{"compound": "LiScI₄", "space_group": "P2/m", "method": "optB88-vdW", "remark": "doubtful", "electron effective mass [mₑ]": 1.01}
{"compound": "CoSn₂(110) [I4/mcm]/BN(110) [F4̄3m] interface", "method": "r²SCAN+rVV10", "shortest nearest-neighbour distance across the interface [Å]": 2.30, "interface dipole potential step ΔV [eV]": -0.0229}
{"compound": "TbTl", "space_group": "Pm3̄m", "method": "DFT-r2SCAN", "average volume of terbium atoms by Bader partitioning [Å³]": 20.3, "average volume of thallium atoms by Bader partitioning [Å³]": 33.7}
{"compound": "Ti(0001) [P6₃/mmc]/Co(0001) [P6₃/mmc] interface", "method": "r²SCAN+rVV10", "work per unit area to separate the interface into two free surfaces [J/m^2]": 5.25, "shortest nearest-neighbour distance across the interface [Å]": 2.37}